Calculated properties

Crystal; Space group; Functional; Remark; Result
Al2 Mg1 N11 Zr7; Cm; r2SCAN; -; "ρ 5.67 g/cm³; ΔE vs. competing phases 66 meV per atom; cohesive energy 6.55 eV/atom; D(E_F) 0.18 per eV per atom"
Pt7 Rh1; Fm3̄m; r2SCAN; -; "modulus of elasticity in shear 77.6 GPa; Young's modulus of elasticity 211 GPa; Poisson ratio (ν) 0.36; ρ 20.1 g/cm³; bulk modulus B 256 GPa; universal anisotropy 0.40"
P6₃/mmc Ti₃AlC₂(0001)/R3̄ MgTiO₃(011̄2) interface; -; r²SCAN+rVV10 with HSE06 band edges; this method failed a lab check: a barrier's change between two metals on one substrate; "Schottky barrier height for electrons 0.654 eV; Schottky barrier height for holes 4.61 eV"
MnP-type ZrTe; Pnma; HSE12s; -; theoretical E_gap 0.00 eV
Sr2Zn(OH)6; P21/c; r2SCAN; -; "∂E_g/∂p 64.5 meV/GPa; theoretical dE_g/d ln V -3.89 eV; theoretical dE_g^dir/d ln V -3.89 eV; bulk modulus B 60.4 GPa"
WPd2Cu; R3m; r2SCAN; -; "imaginary part of the dielectric constant due to interband transitions at 0.5 eV 58; imaginary part of the dielectric constant due to interband transitions at 0.75 eV 60; imaginary part of the dielectric constant due to interband transitions at 1 eV 49; imaginary part of the dielectric constant due to interband transitions at 1.25 eV 38; imaginary part of the dielectric constant due to interband transitions at 1.5 eV 29; imaginary part of the dielectric constant due to interband transitions at 2 eV 21"
Ca1 N2 Si1; Pbca; r2SCAN; -; "ρ 3.33 g/cm³; cohesive energy 5.51 eV/atom"
Ga2 La4 Sn5; P2/m; r2SCAN; -; "elastic stiffness constant C11 114 GPa; elastic stiffness constant C12 39.8 GPa; elastic stiffness constant C13 33.5 GPa; elastic stiffness constant C22 98.9 GPa; elastic stiffness constant C23 36.6 GPa; elastic stiffness constant C33 118 GPa"